First-principles data

| Crystal | Space group | Method | Result |
|---|---|---|---|
| tetragonal Ba₂CaPbF₈ (barium calcium lead fluoride) | #139 | DFT-r2SCAN | cell volume (24 atoms) 419.3 Å³ |
| orthorhombic Sc₃Hf₂ZrRu₃Ir₃ | #44 | DFT-r2SCAN | cell volume 403.7 Å³; number of formula units Z 2 |
| tetragonal Hf₂NiAl₈ intermetallic | #123 | DFT-r2SCAN | cell volume 178.3 Å³; number of formula units Z 1 |
| tetragonal CoIrPt₈ intermetallic | #83 | OFR2 | cell volume (Z = 1) 146.5 Å³ |
| KBaB5O9 | P21/c | AM05 | cell volume 815.4 Å³; number of formula units Z 4; volume per atom 12.74 Å³ |
| trigonal CdAl₂HfO₆ (cadmium aluminum hafnium oxide) | #164 | PET-MAD-S 1.6 (machine-learned potential) | cell volume 112.1 Å³; number of formula units Z 1 |
| rhombohedral PbMnF₆ (lead manganese fluoride) | #148 | DFT-PBEsol | cell volume (hexagonal axes) 366.8 Å³; number of formula units Z 3; volume per atom 15.28 Å³ |
| tetragonal Ti₅WZn₂ intermetallic | #139 | HISS | cell volume 255.8 Å³; number of atoms in the cell 16 |
| rhombohedral RbCuF₆ (rubidium copper fluoride) | #148 | DFT (LDA) | cell volume (hexagonal axes) 297.7 Å³; number of formula units Z 3 |
| BeCd3TeSe3 | R3m | DFT-HSE06 | cell volume (hexagonal axes, 24 atoms) 646.6 Å³ |
| Zr5AuSb3 | P63/mcm | DFT-r2SCAN | cell volume 387.7 Å³; number of formula units Z 2; volume per atom 21.54 Å³ |
| PtCoSi4 | R-3m | DFT-PBE | cell volume (hexagonal axes) 262.6 Å³; number of formula units Z 3; volume per atom 14.59 Å³ |
| monoclinic BaPtAs₂ (barium platinum arsenide) | #10 | DFT-PBEsol | cell volume 98.15 Å³; number of atoms in the cell 4 |
| Ca2Pt4AuGa3 | P-4m2 | DFT-r2SCAN | cell volume 189.2 Å³; number of atoms in the cell 10 |
| orthorhombic SrNi₂As₂ (strontium nickel arsenide) | #69 | SevenNet-l3i5 (machine-learned potential) | cell volume (Z = 4) 360.6 Å³; volume per atom 18.03 Å³ |
| Cu3Au-type Sc₃In | - | DFT-PBEsol | cell volume (4 atoms) 88.85 Å³; volume per atom 22.21 Å³ |